DFT results

We ran SevenNet-0 (machine-learned potential) on CoNi4Si10 (R-3m) and found that its unit-cell volume (hexagonal axes) is 597.4 Å³ and its number of formula units Z is 3.